r2SCAN gives orthorhombic Th$_{2}$Al$_{3}$Si$_{4}$ in Cmce a total magnetic moment per formula unit of 0.00 μB.
HSEsol predicts that tetragonal AgPb$_{7}$Al$_{16}$Te$_{32}$ in I422 has a magnetic moment of 0.00 μB per formula unit.
r2SCAN+rVV10 predicts that monoclinic Y$_{2}$O$_{2}$(O$_{2}$) in C2/m has a magnetic moment per formula unit of 0.00 μB.
r2SCAN gives KEuO2 in R-3m (remark: the magnetic order is undecided) a magnetic moment of 6.0 μB per formula unit.
r2SCAN gives HfVSi in P4/nmm a magnetic moment per formula unit of 0.00 μB.
r2SCAN+rVV10 gives tetragonal YThAs$_{2}$ in I4$_{1}$/amd a total spin moment per formula unit of 0.00 μB.
r2SCAN predicts that hexagonal Be$_{2}$AlCN in P6$_{3}$/mmc has a magnetic moment per formula unit of 0.00 μB.
LAK predicts that RbNiF3 in Pm-3m has a total magnetic moment per formula unit of 0.00 μB.
r2SCAN gives trigonal BaFeO$_{6}$I in P312 (remark: not the ground state) a magnetic moment of 5.00 μB per formula unit.
PBE predicts that orthorhombic BaSbCl in Pnma has a total magnetic moment of 0.00 μB per formula unit.
r2SCAN gives Ag2ScF6 in Pnnm a net magnetic moment of 1.00 μB/formula unit.
vdW-DF2 predicts that tetragonal MnGa$_{3}$ in P4$_{2}$/mnm (remark: other calculations of this phase find no net moment) has a magnetic moment of 0.99 μB/formula unit.